Calculated properties

* gallium vanadium fluoride (GaVF6) (space group R-3): r²SCAN+rVV10 (remark: the magnetic order is undecided) total spin moment 2.0 μB/formula unit
* CrGaNbVO8 (space group Cm): PBEsol+U (remark: another spin order may be lower) total spin moment 3.0 μB/formula unit
* Bi2Ti4O11 (space group C2/c): r²SCAN+rVV10 total spin moment 0.00 μB/formula unit
* monoclinic SnK2Cl6: r²SCAN total spin moment 0.00 μB/formula unit
* francium rhodium fluoride (FrRhF6) (space group R-3): r²SCAN (remark: other calculations of this phase find no net moment) total spin moment 2.0 μB/formula unit
* MnCu2Ge (space group Cmcm): GGA-PBEsol (remark: another spin order may be lower) total spin moment 2.93 μB/formula unit
* manganese cobalt nickel silicide (MnCoNiSi) (space group F-43m): GGA-PBE total spin moment 4.63 μB/formula unit
* intermetallic Ta2Fe4InGa (space group P4/mmm): r²SCAN total spin moment 0.00 μB/formula unit
* MnIrPtZn (space group P4mm): r²SCAN total spin moment 0.00 μB/formula unit
* sodium palladium sulfide (Na2PdS2) (space group Immm): HSEsol total spin moment 0.00 μB/formula unit
* intermetallic Ba2Sr2In3 (space group R-3m): r²SCAN total spin moment 0.98 μB/formula unit
* LiMgIn2P3 (space group I-4m2): r²SCAN total spin moment 0.00 μB/formula unit
* cesium tungsten oxide (Cs2W2O7) (space group P-1): r²SCAN total spin moment 0.00 μB/formula unit
* intermetallic LaGdNiAu (space group Amm2): r²SCAN total spin moment 7.63 μB/formula unit
* lead sulfide (Pb3S) (space group Pbcm): r²SCAN+rVV10 total spin moment 0.00 μB/formula unit
* beryllium chromium chloride (Be2CrCl6) (space group C2/m): r²SCAN+rVV10 total spin moment 0.00 μB/formula unit
* orthorhombic TiBa2O4 (space group Pnma): HSE total spin moment 0.00 μB/formula unit
* strontium vanadium bismuth oxide (Sr4V2BiO9) (space group Cm): PBE+U (remark: another spin order may be lower) total spin moment 2.51 μB/formula unit
* silver bismuth cadmium selenide (AgBiCdSe3) (space group P3m1): r²SCAN+rVV10 total spin moment 0.00 μB/formula unit
* BaGd2Se3 (space group P-3m1): LDA (remark: not the ground state) total spin moment 13.51 μB/formula unit
* Ta4OsSi3 (space group I4/mcm): r²SCAN total spin moment 0.00 μB/formula unit
* NbRbB2O6 (space group Cm): r²SCAN total spin moment 0.00 μB/formula unit
* TaVGe2 (space group Cmcm): r²SCAN total spin moment 0.00 μB/formula unit
* potassium phosphide (K2P3) (space group Fmmm): r²SCAN+rVV10 total spin moment 0.00 μB/formula unit